When Pd8Au2Sn (C2/m) is calculated with r2SCAN, the imaginary part of the interband dielectric function at 0.5 eV is 90, the imaginary part of the interband dielectric function at 0.75 eV is 62, the imaginary part of the interband dielectric function at 1 eV is 45, the imaginary part of the interband dielectric function at 1.25 eV is 33, the imaginary part of the interband dielectric function at 1.5 eV is 26 and the imaginary part of the interband dielectric function at 2 eV is 18.

We ran r2SCAN on Zr2CuAl2 intermetallic (C2/m, No. 12) and found that its imaginary part of the interband dielectric function at 0.5 eV is 58, its imaginary part of the interband dielectric function at 0.75 eV is 45, its imaginary part of the interband dielectric function at 1 eV is 38, its imaginary part of the interband dielectric function at 1.25 eV is 29, its imaginary part of the interband dielectric function at 1.5 eV is 21 and its imaginary part of the interband dielectric function at 2 eV is 14.

We ran r2SCAN on CuAuSn3 intermetallic (P-1, No. 2) and found that its imaginary part of the interband dielectric function at 0.5 eV is 193, its imaginary part of the interband dielectric function at 0.75 eV is 97, its imaginary part of the interband dielectric function at 1 eV is 59, its imaginary part of the interband dielectric function at 1.25 eV is 43, its imaginary part of the interband dielectric function at 1.5 eV is 30 and its imaginary part of the interband dielectric function at 2 eV is 18.

We ran r2SCAN on ZnGaSn2 (R3m) and found that its imaginary part of the interband dielectric function at 0.5 eV is 68, its imaginary part of the interband dielectric function at 0.75 eV is 107, its imaginary part of the interband dielectric function at 1 eV is 109, its imaginary part of the interband dielectric function at 1.25 eV is 65, its imaginary part of the interband dielectric function at 1.5 eV is 34 and its imaginary part of the interband dielectric function at 2 eV is 19.

We ran r2SCAN on Mg12Ag6Al intermetallic (R-3, No. 148) and found that its imaginary part of the interband dielectric function at 3 eV is 4.9 and its imaginary part of the interband dielectric function at 5 eV is 1.5.

We ran r2SCAN on Au2InAl intermetallic (P21/m, No. 11) and found that its imaginary part of the interband dielectric function at 0.5 eV is 109, its imaginary part of the interband dielectric function at 0.75 eV is 75, its imaginary part of the interband dielectric function at 1 eV is 51, its imaginary part of the interband dielectric function at 1.25 eV is 34, its imaginary part of the interband dielectric function at 1.5 eV is 27 and its imaginary part of the interband dielectric function at 2 eV is 20.

When NiCu4Au intermetallic (C2/m, No. 12) is calculated with r2SCAN, the imaginary part of the interband dielectric function at 0.5 eV is 57, the imaginary part of the interband dielectric function at 0.75 eV is 29, the imaginary part of the interband dielectric function at 1 eV is 28, the imaginary part of the interband dielectric function at 1.25 eV is 30, the imaginary part of the interband dielectric function at 1.5 eV is 24 and the imaginary part of the interband dielectric function at 2 eV is 16.

We ran r2SCAN on the europium zinc silicide EuZn2Si2 (I4/mmm, No. 139) and found that its imaginary part of the interband dielectric function at 0.5 eV is 30, its imaginary part of the interband dielectric function at 0.75 eV is 21, its imaginary part of the interband dielectric function at 1 eV is 25, its imaginary part of the interband dielectric function at 1.25 eV is 19, its imaginary part of the interband dielectric function at 1.5 eV is 16 and its imaginary part of the interband dielectric function at 2 eV is 23.

We ran r2SCAN on AgAu6Zn6 intermetallic (P6/mmm, No. 191) and found that its imaginary part of the interband dielectric function at 3 eV is 8.8 and its imaginary part of the interband dielectric function at 5 eV is 4.0.

When Sc5Pd4Sn (P4/mmm) is calculated with r2SCAN, the imaginary part of the interband dielectric function at 3 eV is 8.4 and the imaginary part of the interband dielectric function at 5 eV is 13.

We ran r2SCAN on BaMgAu2Al (I-4m2) and found that its imaginary part of the interband dielectric function at 0.5 eV is 55, its imaginary part of the interband dielectric function at 0.75 eV is 36, its imaginary part of the interband dielectric function at 1 eV is 38, its imaginary part of the interband dielectric function at 1.25 eV is 31, its imaginary part of the interband dielectric function at 1.5 eV is 26 and its imaginary part of the interband dielectric function at 2 eV is 14.

When Ni4PtIn intermetallic (F-43m, No. 216) is calculated with r2SCAN, the imaginary part of the interband dielectric function at 0.5 eV is 94, the imaginary part of the interband dielectric function at 0.75 eV is 51, the imaginary part of the interband dielectric function at 1 eV is 38, the imaginary part of the interband dielectric function at 1.25 eV is 31, the imaginary part of the interband dielectric function at 1.5 eV is 25 and the imaginary part of the interband dielectric function at 2 eV is 20.

When LaPt2Zn intermetallic (Pmmn, No. 59) is calculated with r2SCAN, the imaginary part of the interband dielectric function at 3 eV is 13 and the imaginary part of the interband dielectric function at 5 eV is 6.9.

We ran r2SCAN on NbFe4Co intermetallic (F-43m, No. 216) and found that its imaginary part of the interband dielectric function at 3 eV is 19 and its imaginary part of the interband dielectric function at 5 eV is 9.1.

When the iridium sulfide IrS4 (P21/c, No. 14) is calculated with r2SCAN+rVV10, the imaginary part of the interband dielectric function at 3 eV is 7.0 and the imaginary part of the interband dielectric function at 5 eV is 7.0.

When TiRhPt4 (C2/m) is calculated with r2SCAN, the imaginary part of the interband dielectric function at 0.5 eV is 128, the imaginary part of the interband dielectric function at 0.75 eV is 94, the imaginary part of the interband dielectric function at 1 eV is 62, the imaginary part of the interband dielectric function at 1.25 eV is 45, the imaginary part of the interband dielectric function at 1.5 eV is 38 and the imaginary part of the interband dielectric function at 2 eV is 34.

When ScPdAgAu intermetallic (I-4m2, No. 119) is calculated with r2SCAN, the imaginary part of the interband dielectric function at 0.5 eV is 14, the imaginary part of the interband dielectric function at 0.75 eV is 20, the imaginary part of the interband dielectric function at 1 eV is 22, the imaginary part of the interband dielectric function at 1.25 eV is 32, the imaginary part of the interband dielectric function at 1.5 eV is 24 and the imaginary part of the interband dielectric function at 2 eV is 16.

When Na2Pd3In (R-3m) is calculated with r2SCAN, the imaginary part of the interband dielectric function at 3 eV is 8.3 and the imaginary part of the interband dielectric function at 5 eV is 2.9.